Calculated properties

When γ-PbCsI3 is calculated with r²SCAN, the density is 5.14 g/cm³, the energy above competing phases is -19 meV/atom and the cohesive energy is 2.66 eV/atom.
When NbPdSi (space group Pnma) is calculated with r²SCAN, the density is 8.36 g/cm³, the energy above competing phases is -19 meV/atom, the cohesive energy is 5.78 eV/atom and the states at Fermi level is 0.55 per eV per atom.
When cubic perovskite PbMoO3 (space group Pm-3m) is calculated with r²SCAN, the density is 9.04 g/cm³, the energy above competing phases is 109 meV/atom, the cohesive energy is 5.10 eV/atom and the states at Fermi level is 0.31 per eV per atom.
When PtAgO3 (space group Cc, No. 9) is calculated with r²SCAN, the density is 10.12 g/cm³, the cohesive energy is 3.65 eV/atom and the states at Fermi level is 0.23 per eV per atom.
We ran r2SCAN+rVV10 on Fr4SnPo2Se (space group Cm) and found that its density is 5.89 g/cm³ and its energy above competing phases is 49 meV/atom.
When In4K (space group I4/mmm, No. 139) is calculated with r²SCAN, the density is 5.52 g/cm³, the energy above competing phases is -43 meV/atom, the cohesive energy is 2.34 eV/atom and the states at Fermi level is 0.25 per eV per atom.
When CaCu5-type Pt5Sr is calculated with r²SCAN, the density is 15.75 g/cm³, the cohesive energy is 5.63 eV/atom and the states at Fermi level is 0.50 per eV per atom. As measured, Pt5Sr (P6/mmm) has a density of 16.14 g/cm³ (Cu5Ca type).
We ran r2SCAN+U on Ni5LiO5F (space group P4/mmm, No. 123) and found that its density is 6.10 g/cm³ and its energy above competing phases is 35 meV/atom.
When Nb6RhSn (space group F4132) is calculated with GGA-PBE, the density is 8.99 g/cm³, the energy above competing phases is 23 meV/atom, the cohesive energy is 6.56 eV/atom and the states at Fermi level is 1.12 per eV per atom.
When Au2Hf (space group I4/mmm, No. 139) is calculated with r²SCAN, the density is 17.27 g/cm³, the cohesive energy is 5.00 eV/atom and the states at Fermi level is 0.37 per eV per atom.
When SnAu2Mn6 (space group P4/mmm, No. 123) is calculated with r²SCAN, the density is 9.38 g/cm³, the energy above competing phases is 62 meV/atom, the cohesive energy is 3.46 eV/atom and the states at Fermi level is 0.37 per eV per atom.
When m-Mo2Ag2O7 is calculated with r²SCAN, the density is 5.82 g/cm³, the energy above competing phases is -2 meV/atom and the cohesive energy is 4.95 eV/atom.
When CuKTe (space group P4/nmm, No. 129) is calculated with r2SCAN+rVV10, the density is 4.82 g/cm³ and the cohesive energy is 3.14 eV/atom.
We ran r2SCAN+rVV10 on LaLi3I6 (space group C2/m, No. 12) and found that its density is 4.41 g/cm³, its energy above competing phases is 39 meV/atom and its cohesive energy is 3.27 eV/atom.
When FeLuSi (space group Pnma, No. 62) is calculated with r²SCAN, the density is 8.56 g/cm³, the energy above competing phases is 32 meV/atom, the cohesive energy is 5.10 eV/atom and the states at Fermi level is 0.42 per eV per atom.
When WS2Cl2 (space group C2/m) is calculated with r2SCAN+rVV10, the density is 4.56 g/cm³, the energy above competing phases is 225 meV/atom and the cohesive energy is 4.10 eV/atom.
We ran GGA-PBE on Au4PtU (space group F-43m, No. 216) and found that its density is 17.54 g/cm³, its energy above competing phases is 221 meV/atom, its cohesive energy is 4.05 eV/atom and its states at Fermi level is 2.10 per eV per atom.
When AuCd2TlTe3 (space group Cmcm, No. 63) is calculated with r2SCAN+rVV10, the density is 7.68 g/cm³, the cohesive energy is 2.67 eV/atom and the states at Fermi level is 0.029 per eV per atom.
We ran r2SCAN+rVV10 on HfZrAsBr2 (space group P3m1) and found that its density is 6.90 g/cm³, its energy above competing phases is 78 meV/atom, its cohesive energy is 5.04 eV/atom and its states at Fermi level is 0.32 per eV per atom.
We ran r²SCAN on NaBC4N4 (space group Fd-3m) and found that its density is 1.12 g/cm³, its energy above competing phases is 437 meV/atom and its cohesive energy is 5.68 eV/atom. In the lab, NaBC4N4 (Fd-3m) shows a density of 1.15 g/cm³ (cubic, single crystal, calculated from X-ray cell).
We ran GGA-PBEsol on ZnNdAsO (space group R-3m, No. 166) and found that its density is 6.82 g/cm³.
When OsTa2B2 (space group P4/mnc, No. 128) is calculated with r²SCAN, the density is 16.07 g/cm³, the energy above competing phases is 11 meV/atom, the cohesive energy is 7.99 eV/atom and the states at Fermi level is 0.38 per eV per atom.
When Pt2Mo5W (space group P-4m2, No. 115) is calculated with r²SCAN, the density is 14.11 g/cm³, the mean distance to the nearest neighbour is 2.564 Å, the lattice constant a is 4.977 Å, the lattice constant c is 5.008 Å and the mean distance from the W site to its 14 nearest neighbours is 2.897 Å.
When NiCsO2 (space group C2/m, No. 12) is calculated with r²SCAN, the density is 4.25 g/cm³, the energy above competing phases is -3 meV/atom and the cohesive energy is 4.08 eV/atom.
We ran r²SCAN on Cs5N3Se2 (space group I4/mcm, No. 140) and found that its density is 3.43 g/cm³, its energy above competing phases is 74 meV/atom and its cohesive energy is 3.06 eV/atom.
We ran r2SCAN+rVV10 on Ga2BeS4 (space group I-4, No. 82) and found that its density is 3.47 g/cm³, its energy above competing phases is 5 meV/atom and its cohesive energy is 4.13 eV/atom.
We ran r2SCAN+U on Fe3NiO6 (space group P1, No. 1) and found that its density is 5.39 g/cm³.
When FeB-type TiSi (space group Pnma) is calculated with r²SCAN, the density is 4.28 g/cm³, the energy above competing phases is -45 meV/atom, the cohesive energy is 5.47 eV/atom and the states at Fermi level is 0.24 per eV per atom. In experiments on it, the density is 4.32 g/cm³ (X-ray).
When K2MnSe2 (space group Ibam) is calculated with r2SCAN+rVV10, the density is 3.29 g/cm³, the energy above competing phases is -37 meV/atom and the cohesive energy is 3.43 eV/atom.
We ran r2SCAN+U on SrMnO3 (space group P63mc) and found that its density is 5.02 g/cm³.
When CuTb2Ge4O12 (space group P-1, No. 2) is calculated with r²SCAN, the density is 5.68 g/cm³ and the energy above competing phases is 21 meV/atom.
We ran r2SCAN+rVV10 on CdCeF6 (space group P42/m, No. 84) and found that its density is 5.64 g/cm³, its energy above competing phases is 5 meV/atom and its cohesive energy is 4.82 eV/atom.